| formula | symmetry | method | result | experimental value |
|---|---|---|---|---|
| BiGa3Pt4Ba2 | P-4m2 | r2SCAN | convex hull distance ΔE_hull 89 meV atom⁻¹; cohesive energy E_c 4.57 eV per atom; electronic DOS g(E_F) 0.40 per eV per atom; Sommerfeld parameter γ from the bare DOS at E_F 9.5 mJ/(mol K²); calculated density 10.99 g cm⁻³; spin-orbit-corrected formation energy per atom -0.762 eV per atom | - |
| Sc2Pt2Sn | C2/c | r2SCAN | convex hull distance ΔE_hull 113 meV atom⁻¹; cohesive energy E_c 5.61 eV per atom; electronic DOS g(E_F) 0.49 per eV per atom; Sommerfeld parameter γ from the bare DOS at E_F 5.70 mJ/(mol K²); calculated density 10.34 g cm⁻³; spin-orbit-corrected formation energy per atom -1.061 eV per atom | - |
| ZnCu4Sc | F-43m | r2SCAN | convex hull distance ΔE_hull 0.0 meV atom⁻¹; cohesive energy E_c 3.74 eV per atom; electronic DOS g(E_F) 0.47 per eV per atom; Sommerfeld parameter γ from the bare DOS at E_F 6.72 mJ/(mol K²); calculated density 7.47 g cm⁻³ | - |
| MgCu2-type lanthanum dialuminide (LaAl2) | - | r2SCAN | convex hull distance ΔE_hull 0.0 meV atom⁻¹; cohesive energy E_c 4.25 eV per atom; electronic DOS g(E_F) 0.62 per eV per atom; Sommerfeld parameter γ from the bare DOS at E_F 4.38 mJ/(mol K²); calculated density 4.76 g cm⁻³ | Sommerfeld coefficient = 11.01 mJ/(mol K²) (cubic Laves, specific heat), density = 4.74 g/cm³ (X-ray density) |
| titanium ditelluride (TiTe2) | P63mc | PBEsol+DMFT | Sommerfeld constant 4.638 mJ/(mol K²) | - |
| RhAgCl6 | C2/m | r2SCAN+rVV10 | convex hull distance ΔE_hull 88 meV atom⁻¹; cohesive energy E_c 2.73 eV per atom; electronic DOS g(E_F) 0.30 per eV per atom; Sommerfeld parameter γ from the bare DOS at E_F 5.60 mJ/(mol K²); calculated density 3.58 g cm⁻³ | - |
| ULi7O6 | R3 | r2SCAN+U | phonon entropy at 100 K 41 J/(mol K); phonon entropy at 200 K 133 J/(mol K); phonon entropy at 298 K 224 J/(mol K); phonon entropy at 600 K 431 J/(mol K); phonon entropy at 1000 K 601 J/(mol K) | - |
| TlCu2O2(SeO4)2 | C2/m | r2SCAN | convex hull distance ΔE_hull 143 meV atom⁻¹; cohesive energy E_c 3.44 eV per atom; electronic DOS g(E_F) 0.07 per eV per atom; Sommerfeld parameter γ from the bare DOS at E_F 2.4 mJ/(mol K²); calculated density 4.81 g cm⁻³; spin-orbit-corrected formation energy per atom -0.536 eV per atom | - |
| Ga4Au9Ag2 | P-3m1 | r2SCAN | convex hull distance ΔE_hull 81 meV atom⁻¹; cohesive energy E_c 3.26 eV per atom; electronic DOS g(E_F) 0.33 per eV per atom; Sommerfeld parameter γ from the bare DOS at E_F 11.7 mJ/(mol K²); calculated density 13.91 g cm⁻³; spin-orbit-corrected formation energy per atom -0.072 eV per atom | - |
| Mg6GeO8 | Fm-3m | r2SCAN | C_v(50 K) 10 J/(mol K); C_v(100 K) 63 J/(mol K); C_v(200 K) 195 J/(mol K); C_v(298 K) 270 J/(mol K); C_v(600 K) 344 J/(mol K); C_v(1000 K) 363 J/(mol K) | - |
| ScAu2Zn3 | P6/mmm | r2SCAN | convex hull distance ΔE_hull 25 meV atom⁻¹; cohesive energy E_c 2.99 eV per atom; electronic DOS g(E_F) 0.31 per eV per atom; Sommerfeld parameter γ from the bare DOS at E_F 4.32 mJ/(mol K²); calculated density 10.4 g cm⁻³; spin-orbit-corrected formation energy per atom -0.460 eV per atom | - |
| La2PtCuSi4 | Amm2 | r2SCAN | convex hull distance ΔE_hull 11 meV atom⁻¹; cohesive energy E_c 5.38 eV per atom; electronic DOS g(E_F) 0.24 per eV per atom; Sommerfeld parameter γ from the bare DOS at E_F 4.48 mJ/(mol K²); calculated density 7.00 g cm⁻³; spin-orbit-corrected formation energy per atom -0.869 eV per atom | - |